{"formula": "Co2 Ga2 Sr1", "sg": "#70", "xc": "r2SCAN", "volume of the unit cell [Å³]": 749.2, "number of formula units Z": 8}
{"formula": "Cd1 Cu1 Ga1 O3", "sg": "#156", "xc": "PBEsol", "volume of the conventional unit cell (Z = 1) [Å³]": 65.83, "volume per atom [Å³]": 10.97}
{"formula": "Ag2 Mn1 O8 V2", "sg": "#1", "xc": "r2SCAN+U", "unit cell volume [Å³]": 172.2, "number of formula units Z": 1, "volume per atom [Å³]": 13.25}
{"formula": "Al1 La3 Si2", "sg": "#62", "xc": "r2SCAN+rVV10", "unit-cell volume (Z = 4) [Å³]": 642.5}
{"formula": "zinc-blende AlN", "xc": "PW91", "cell volume V (Z = 4) [Å³]": 85.72}
{"formula": "Ir1 La2 Pd3 Sn4", "sg": "#99", "xc": "PET-MAD-S 1.6 (machine-learned potential)", "volume of the conventional unit cell (10 atoms) [Å³]": 225.2}
{"formula": "Cu2CdHfSe4", "sg": "Aem2", "xc": "PBEsol", "volume of the conventional unit cell [Å³]": 761.6, "number of formula units Z": 4}
{"formula": "As2 Cu2 Sr1", "sg": "#139", "xc": "r2SCAN", "volume of the unit cell [Å³]": 189.8, "number of atoms in the cell": 10, "volume per atom [Å³]": 18.98}
{"formula": "Br4 Mn1 Pb1", "sg": "#10", "xc": "SevenNet-0+D3(BJ) (machine-learned potential)", "cell volume [Å³]": 185.1, "number of formula units Z": 1, "volume per atom [Å³]": 30.85}
{"formula": "Cd3 S1 Te2", "sg": "#119", "xc": "PET-OMAD-S (machine-learned potential)", "conventional cell volume [Å³]": 369.6, "number of atoms in the cell": 12}
{"formula": "Cu2 Ga1 In1 Te4", "sg": "#82", "xc": "PET-OMAD-S+D3(BJ) (machine-learned potential)", "cell volume [Å³]": 436.3, "number of formula units Z": 2, "volume per atom [Å³]": 27.27}
{"formula": "CaIrO3", "sg": "Cmcm", "xc": "r2SCAN", "cell volume V (Z = 4) [Å³]": 226.0}